Calculated properties

Formula	Symmetry	Theory	Remark	Result
Co5Ni7	C2/m	DFT-PBEsol	-	cell volume (24 atoms) 249.4 Å³
La2FeSn4	Amm2	DFT-r2SCAN	-	cell volume (14 atoms) 379.1 Å³; volume per atom 27.08 Å³
tetragonal SrAuP	I-4m2	DFT-PBEsol	-	cell volume 271.2 Å³; number of atoms in the cell 12
rhombohedral Cr2Ge2STe3	R3m	SevenNet-0 (machine-learned potential)	doubtful: it relaxed to a cell whose proportions differ from the given one's by over 8%	cell volume (hexagonal axes) 557.1 Å³; number of atoms in the cell 24
cubic MgLuCu2	Fm-3m	DFT-HSE06	-	cell volume (Z = 4) 286.8 Å³; volume per atom 17.93 Å³
trigonal Ga4Al2N5Sb	P3m1	SevenNet-0 (machine-learned potential)	-	cell volume 166.0 Å³; number of atoms in the cell 12; volume per atom 13.84 Å³
rhombohedral NaLiTaNbO6	R3	DFT-PBEsol	-	cell volume (hexagonal axes) 339.3 Å³; number of formula units Z 3
CsCl-type VRu	-	DFT-PBEsol	-	cell volume 26.22 Å³; number of atoms in the cell 2; volume per atom 13.11 Å³
AuBe5-type HfNi5	-	HSE12s	doubtful	cell volume (24 atoms) 304.6 Å³
orthorhombic CdMgSe2	Pmc2_1	PET-OMat-S (machine-learned potential)	-	cell volume 227.0 Å³; number of formula units Z 2
monoclinic LaLuY2O6	Pm	SevenNet-0+D3(BJ) (machine-learned potential)	-	cell volume (Z = 1) 140.2 Å³
orthorhombic RhSn	Pnma	DFT-r2SCAN	-	cell volume (Z = 4) 150.0 Å³
tetragonal Ba2CuZn4Ge3	P-4m2	DFT-PBEsol	-	cell volume (10 atoms) 205.1 Å³; volume per atom 20.51 Å³
cubic CaLa2O4	Fd-3m	r2SCAN+D3(BJ)	-	cell volume 1033 Å³; number of atoms in the cell 56; volume per atom 18.45 Å³
orthorhombic MnFe2In3	Cmmm	PET-OMat-S (machine-learned potential)	-	cell volume 204.9 Å³; number of atoms in the cell 12
cubic Ag2MgZnH6	Fm-3m	PET-OMat-S (machine-learned potential)	-	cell volume 411.4 Å³; number of formula units Z 4